Calculated properties

Fe5Co2 (R-3m) by DFT-r2SCAN -> density 8.19 g/cm³, energy above the convex hull of competing phases -2 meV per atom, cohesive energy of the solid 4.83 eV per atom, density of states at the Fermi level 0.29 per eV per atom
GaCs<sub>4</sub>I<sub>5</sub> (I4) by r2SCAN+rVV10 -> ΔE<sub>hull</sub> 97 meV per atom, cohesive energy of the solid 2.78 eV per atom, density 3.92 g/cm³, heat of formation with spin-orbit effects included -1.428 eV per atom
AgIrS<sub>2</sub>O<sub>8</sub> (C2/m), electrons in the conduction band by r2SCAN+SOC -> (PF/τ)_max (300 K) 28 ×10¹⁰ W/(m K² s), (PF/τ)_max (600 K) 46 ×10¹⁰ W/(m K² s), (PF/τ)_max (900 K) 52 ×10¹⁰ W/(m K² s)
Cs2NiH4F10 (P21/c) by r2SCAN+U -> formation enthalpy -2.08 eV per atom